Simulation summary

[r2SCAN, with independent particles] hcp Sc (P63/mmc): film's extinction coefficient k at 248 nm = 1.69, film's refractive index n at 248 nm = 0.79